DFT results

| compound | space group | theory | result |
|---|---|---|---|
| Zn2TeSe | R3m | r2SCAN | unit cell volume (hexagonal axes, 12 atoms) 307.7 Å³ |
| C15 ScAl2 | Fd-3m | PBEsol | unit cell volume (Z = 8) 427.2 Å³; volume per atom 17.80 Å³ |
| CrB-type ThRu | - | r2SCAN+rVV10 | unit cell volume 175.9 Å³; number of formula units Z 4; volume per atom 21.99 Å³ |
| MgPt7 | Fm-3m | PBE | unit cell volume 498.6 Å³; number of atoms in the cell 32 |
| RbKLiP | P6_3mc | PET-OMat-S (machine-learned potential) | unit cell volume 267.2 Å³; number of formula units Z 2 |
| CeAl4C4 | I4/m | r2SCAN | unit cell volume (Z = 2) 221.8 Å³; volume per atom 12.32 Å³ |
| SrAgTaS4 | P2_1/m | PBEsol | unit cell volume (Z = 2) 339.2 Å³ |
| Ba5In2Sb6 | Pbam | r2SCAN | unit cell volume 1009 Å³; number of atoms in the cell 26; volume per atom 38.81 Å³ |
| V3Mn2Al | P4/mmm | HSE06 | unit cell volume 73.53 Å³; number of formula units Z 1; volume per atom 12.26 Å³ |
| Ti13B12 | Cmmm | r2SCAN | unit cell volume (50 atoms) 571.0 Å³; volume per atom 11.42 Å³ |
| Cs4ZnBeSn2Te8 | P4_2/nnm | r2SCAN+rVV10 | unit cell volume 1186 Å³; number of atoms in the cell 32; volume per atom 37.06 Å³ |
| 1T-TiS2 | - | r2SCAN+rVV10 | unit cell volume 57.68 Å³; number of formula units Z 1 |